formula; space group; theory; calculated E_gap [eV]
Ag2GaSbTe4; Fmm2; HSE06 hybrid DFT; 0.14
ZrNbFe2As2; Pmn2_1; HSE06 hybrid DFT; 0.00